Computed values

Holes in K3SiTe3 (C2/m) was studied in HSE06 with spin–orbit coupling, where its thermopower at 600 K for a doping level of 1e+18 cm⁻³ equals 607 uV/K, its thermopower at 600 K for a doping level of 1e+19 cm⁻³ equals 410 uV/K, its thermopower at 600 K for a doping level of 1e+20 cm⁻³ equals 222 uV/K and its thermopower at 600 K for a doping level of 1e+21 cm⁻³ equals 73 uV/K.
Conduction-band electrons in BaSeF₆ (R-3m) was studied in r²SCAN with spin–orbit coupling, where its thermopower at 600 K for a doping level of 1e+18 cm⁻³ equals -786 uV/K, its thermopower at 600 K for a doping level of 1e+19 cm⁻³ equals -587 uV/K, its thermopower at 600 K for a doping level of 1e+20 cm⁻³ equals -390 uV/K and its thermopower at 600 K for a doping level of 1e+21 cm⁻³ equals -195 uV/K.
Conduction-band electrons in Al₂Si₄O₁₂ (P-1) was studied in HSE06 with spin–orbit coupling (remark: The electrons are so heavy that they may hop rather than move in bands, which the calculation assumes), where its thermopower at 600 K for a doping level of 1e+18 cm⁻³ equals -714 uV/K, its thermopower at 600 K for a doping level of 1e+19 cm⁻³ equals -516 uV/K, its thermopower at 600 K for a doping level of 1e+20 cm⁻³ equals -318 uV/K and its thermopower at 600 K for a doping level of 1e+21 cm⁻³ equals -119 uV/K.
Within HSE06 with spin–orbit coupling, electrons in Zn4OF6 (P42/nmc) is found to have a thermopower at 600 K for a doping level of 1e+18 cm⁻³ of -468 uV/K, a thermopower at 600 K for a doping level of 1e+19 cm⁻³ of -273 uV/K and a thermopower at 600 K for a doping level of 1e+20 cm⁻³ of -106 uV/K.
Holes in La₂Si₄CN₆ (Pnma) was studied in HSE06 with spin–orbit coupling, where its thermopower at 600 K for a doping level of 1e+18 cm⁻³ equals 649 uV/K, its thermopower at 600 K for a doping level of 1e+19 cm⁻³ equals 451 uV/K, its thermopower at 600 K for a doping level of 1e+20 cm⁻³ equals 257 uV/K and its thermopower at 600 K for a doping level of 1e+21 cm⁻³ equals 94 uV/K.
Holes in WO₂F₂ (tungsten difluoride dioxide) (Pmc2₁) was studied in r²SCAN with spin–orbit coupling, where its thermopower at 600 K for a doping level of 1e+18 cm⁻³ equals 686 uV/K, its thermopower at 600 K for a doping level of 1e+19 cm⁻³ equals 488 uV/K, its thermopower at 600 K for a doping level of 1e+20 cm⁻³ equals 290 uV/K and its thermopower at 600 K for a doping level of 1e+21 cm⁻³ equals 97 uV/K.
Within HSE06 with spin–orbit coupling, holes in Ag₂SiS₃ (Cc) is found to have a thermopower at 600 K for a doping level of 1e+18 cm⁻³ of 773 uV/K, a thermopower at 600 K for a doping level of 1e+19 cm⁻³ of 575 uV/K, a thermopower at 600 K for a doping level of 1e+20 cm⁻³ of 377 uV/K and a thermopower at 600 K for a doping level of 1e+21 cm⁻³ of 179 uV/K.
Within HSE06 with spin–orbit coupling, holes in PdRb₂I₂Br₄ (I4/mmm) is found to have a thermopower at 600 K for a doping level of 1e+18 cm⁻³ of 645 uV/K, a thermopower at 600 K for a doping level of 1e+19 cm⁻³ of 451 uV/K, a thermopower at 600 K for a doping level of 1e+20 cm⁻³ of 266 uV/K and a thermopower at 600 K for a doping level of 1e+21 cm⁻³ of 116 uV/K.
Holes in Mg3Te2Se (Cc) was studied in HSE06 with spin–orbit coupling, where its thermopower at 600 K for a doping level of 1e+18 cm⁻³ equals 666 uV/K, its thermopower at 600 K for a doping level of 1e+19 cm⁻³ equals 468 uV/K, its thermopower at 600 K for a doping level of 1e+20 cm⁻³ equals 278 uV/K and its thermopower at 600 K for a doping level of 1e+21 cm⁻³ equals 110 uV/K.
Within r²SCAN with spin–orbit coupling, holes in Zr3Ni2Pd2Sb4 (Pm) (remark: The undoped crystal's own electrons and holes change the coefficient by 10 μV/K or more up to 10²¹ per cm³ at 300 K, up to 10²¹ at 600 K and up to 10²¹ at 900 K, and the second set's often at heavier doping and lower temperature too. Those values, of which some even have their sign reversed, hang on the overlap, and on giving electrons and holes the same relaxation time. HSE06 gives these bands no gap) is found to have a thermopower at 600 K for a doping level of 1e+18 cm⁻³ of -30 uV/K, a thermopower at 600 K for a doping level of 1e+19 cm⁻³ of -30 uV/K, a thermopower at 600 K for a doping level of 1e+20 cm⁻³ of -29 uV/K and a thermopower at 600 K for a doping level of 1e+21 cm⁻³ of -11 uV/K.
Conduction-band electrons in CuC₄ONH₇Cl (C2/m) was studied in r²SCAN with spin–orbit coupling, where its thermopower at 600 K for a doping level of 1e+18 cm⁻³ equals -742 uV/K, its thermopower at 600 K for a doping level of 1e+19 cm⁻³ equals -543 uV/K, its thermopower at 600 K for a doping level of 1e+20 cm⁻³ equals -345 uV/K and its thermopower at 600 K for a doping level of 1e+21 cm⁻³ equals -147 uV/K.
Conduction-band electrons in Y₄Te₃S₄ (C2/m) was studied in r²SCAN with spin–orbit coupling, where its thermopower at 600 K for a doping level of 1e+18 cm⁻³ equals -678 uV/K, its thermopower at 600 K for a doping level of 1e+19 cm⁻³ equals -480 uV/K, its thermopower at 600 K for a doping level of 1e+20 cm⁻³ equals -287 uV/K and its thermopower at 600 K for a doping level of 1e+21 cm⁻³ equals -94 uV/K.